formula & symmetry & theory & result \\
\hline
orthorhombic NiCo$_{3}$ & Pmma & r²SCAN & magnetic moment 6.03 μB/formula unit \\
orthorhombic Pt$_{5}$SrGe$_{2}$ & Immm & r²SCAN & net moment 0.00 μB/formula unit \\